r2SCAN meta-GGA gives O3-type sodium chromium disulfide a cell volume V (hexagonal axes, Z = 3) of 214.3 Å³.
rVV10 predicts that Ga<sub>2</sub>In<sub>2</sub>S<sub>3</sub>Se (#8) has a cell volume V (16 atoms) of 411.8 Å³.
PET-MAD-S 1.6 (machine-learned potential) gives Cd2Ta2O7 (Fd-3m) a cell volume V (88 atoms) of 1117 Å³.
r2SCAN meta-GGA gives FePt (Pmma) a cell volume V of 55.47 Å³, a number of formula units Z of 2 and a volume per atom of 13.87 Å³.
HSE06 hybrid DFT predicts that B20 CoGe (P213) has a cell volume V of 94.66 Å³, a number of atoms in the cell of 8 and a volume per atom of 11.83 Å³.
r2SCAN+U gives CaFe2Sb2(PO4)6 (R-3) a cell volume V (hexagonal axes, 105 atoms) of 1331 Å³.
r2SCAN meta-GGA gives CoNi<sub>2</sub>Ta (#40) a cell volume V of 190.9 Å³ and a number of formula units Z of 4.
r2SCAN meta-GGA gives SiO2 (P6322) a cell volume V of 189.2 Å³ and a number of atoms in the cell of 12.
AM05 gives CdMgSe<sub>5</sub>Zn<sub>3</sub> (#44) a cell volume V of 486.4 Å³ and a number of formula units Z of 2.
r2SCAN meta-GGA gives LaInMgTeSe2 (Pm) a cell volume V of 410.6 Å³ and a number of atoms in the cell of 12.
GFN1-xTB (tight binding) gives zirconium monosulfide (ZrS) (#129) a cell volume V (4 atoms) of 79.96 Å³.
r2SCAN+D4 predicts that SSe<sub>7</sub>Si<sub>8</sub> (#2) has a cell volume V of 694.4 Å³ and a number of atoms in the cell of 32.
r2SCAN+rVV10 gives Bi<sub>3</sub>La<sub>7</sub>N<sub>2</sub> (#139) a cell volume V of 685.4 Å³ and a number of atoms in the cell of 24.
rMS-RPBEl predicts that Li2HgSiSe4 (I-42m) has a cell volume V (16 atoms) of 399.7 Å³.
PET-MAD-S 1.6 (machine-learned potential) gives barium pernitride (BaN<sub>2</sub>) (#15) a cell volume V (12 atoms) of 217.6 Å³.
r2SCAN meta-GGA predicts that Cu<sub>3</sub>O<sub>5</sub>Ru (#129) has a cell volume V (Z = 2) of 203.0 Å³ and a volume per atom of 11.28 Å³.
r2SCAN+U+rVV10 gives TlCu3O4 (P4/mmm) a cell volume V (8 atoms) of 116.2 Å³.
r2SCAN meta-GGA predicts that GdHf<sub>2</sub>N<sub>2</sub>O<sub>4</sub>Rb<sub>3</sub> (#12) has a cell volume V of 391.4 Å³, a number of atoms in the cell of 24 and a volume per atom of 16.31 Å³.
r2SCAN meta-GGA predicts that Ba<sub>2</sub>F<sub>7</sub>In (#62) has a cell volume V of 642.0 Å³ and a number of formula units Z of 4.
DFT (PBEsol) predicts that HgPbSe (#156) has a cell volume V (3 atoms) of 84.97 Å³ and a volume per atom of 28.32 Å³.
r2SCAN meta-GGA gives Bi<sub>11</sub>EuFO<sub>29</sub>S<sub>6</sub> (#1) a cell volume V (48 atoms) of 689.8 Å³.
r2SCAN+SOC predicts that PtSiZr<sub>4</sub> (#124) has a cell volume V (Z = 2) of 238.7 Å³.
r2SCAN meta-GGA gives AlGeSc (#63) a cell volume V (Z = 4) of 214.4 Å³ and a volume per atom of 17.87 Å³.
r2SCAN meta-GGA gives Hg<sub>4</sub>SeTe<sub>3</sub> (#215) a cell volume V of 272.6 Å³ and a number of atoms in the cell of 8.